First-principles data

compound, space group, method, result
blue gold (AuIn2), -, GGA-PBEsol, conventional cell volume (12 atoms) 277.5 Å³
cubic Sc4SnTe3, Pm-3m, r²SCAN, conventional cell volume 204.4 Å³; number of atoms in the cell 8
monoclinic LiBaGa3N4, P2/m, r²SCAN, conventional cell volume (18 atoms) 230.2 Å³; volume per atom 12.79 Å³
CsKHfF6, P3m1, HSE, conventional cell volume 170.6 Å³; number of atoms in the cell 9
L21 TiCo2Mn, -, GGA-PBE, conventional cell volume (16 atoms) 200.1 Å³; volume per atom 12.51 Å³
KLaTeSe, R3m, r²SCAN+rVV10, conventional cell volume (hexagonal axes) 419.4 Å³; number of formula units Z 3
ZnAl2SiN4, I-42m, r²SCAN, conventional cell volume 165.1 Å³; number of formula units Z 2
monoclinic C28H32ZnO9, C2, HSE06+D3, conventional cell volume (Z = 2) 1258 Å³
tetragonal AgAcPH, P4/nmm, SevenNet-0 (machine-learned potential), conventional cell volume (8 atoms) 150.3 Å³
trigonal Rh3Pt3Sn2Bi4, P-3m1, r²SCAN+rVV10, conventional cell volume 251.0 Å³; number of atoms in the cell 12; volume per atom 20.92 Å³
A15 V3Au, Pm-3n, HSE03, conventional cell volume (8 atoms) 112.4 Å³; volume per atom 14.05 Å³
triclinic vanadyl arsenate (VAsO5), P-1, vdW-DF2, conventional cell volume (Z = 2) 220.5 Å³; volume per atom 15.75 Å³